At the r2SCAN meta-GGA level, Li₂SrSiTe₄ in I4̄2m, tetragonal shows a calculated energy gap of 0.97 eV.